| compound | space group | theory | remark | bulk over shear modulus | longitudinal sound speed [km/s] | transverse sound speed [km/s] | mean sound speed [km/s] | Debye temperature [K] | minimum lattice thermal conductivity [W/(m K)] |
|---|---|---|---|---|---|---|---|---|---|
| SnSb2Te4 | R-3m, #166 | r²SCAN+rVV10 | - | 1.45 | 3.15 | 1.89 | 2.09 | 195 | 0.38 |
| Ti2TaZnC | P4/mmm, #123 | DFT (r2SCAN) | metallic, and in good metals electrons carry most of the heat | 1.83 | 6.21 | 3.49 | 3.88 | 473 | 1.2 |
| CrGeSbO6 | P42nm, #102 | r²SCAN+U | - | 1.82 | 8.10 | 4.56 | 5.07 | 695 | 2.0 |
| LaNiIn5 | P4/mmm, #123 | DFT (r2SCAN) | metallic, and in good metals electrons carry most of the heat | 2.13 | 3.73 | 2.00 | 2.23 | 232 | 0.52 |
| ordered W0.75Mo0.25Te0.5Se1.5 | P3m1, #156 | r²SCAN+rVV10 | - | 1.35 | 3.34 | 2.04 | 2.25 | 240 | 0.53 |
| Sr3Pd6Bi2Sb | P-3m1 | DFT (r2SCAN) | metallic, and in good metals electrons carry most of the heat | 2.62 | 2.95 | 1.48 | 1.66 | 171 | 0.39 |
| Mg3MoO6 | R3, #146 | DFT (r2SCAN) | - | 1.90 | 7.81 | 4.34 | 4.84 | 659 | 1.9 |
| Tl3Sr2UTe6 | C2/m | r²SCAN+rVV10 | - | 1.81 | 2.72 | 1.53 | 1.70 | 153 | 0.29 |
| CaLaSb4 | Cmmm | r²SCAN+rVV10 | metallic, and in good metals electrons carry most of the heat | 2.29 | 3.83 | 2.01 | 2.25 | 209 | 0.43 |
| Zr4AgAu3 | P4mm, #99 | DFT (r2SCAN) | metallic, and in good metals electrons carry most of the heat | 2.28 | 4.35 | 2.29 | 2.56 | 281 | 0.68 |
| Cs3Re2OCl10 | I4/mmm, #139 | r²SCAN+rVV10 | - | 2.10 | 2.72 | 1.47 | 1.64 | 158 | 0.33 |
| ZrNiRhZn | I-4m2, #119 | DFT (r2SCAN) | metallic, and in good metals electrons carry most of the heat | 2.93 | 5.29 | 2.56 | 2.88 | 350 | 0.97 |
| KTlRuF6 | I-4m2, #119 | DFT (r2SCAN) | - | 2.86 | 2.53 | 1.24 | 1.39 | 162 | 0.43 |
| La3MgC4 | C2/m, #12 | DFT (r2SCAN) | metallic, and in good metals electrons carry most of the heat | 1.78 | 4.83 | 2.74 | 3.04 | 346 | 0.84 |
| ZrTa2Ru3 | P4/mmm, #123 | DFT (r2SCAN) | metallic, and in good metals electrons carry most of the heat | 2.71 | 4.97 | 2.47 | 2.78 | 325 | 0.86 |
| Fe6CoGe | R-3m, #166 | DFT (r2SCAN) | metallic, and in good metals electrons carry most of the heat | 2.42 | 5.66 | 2.92 | 3.27 | 428 | 1.2 |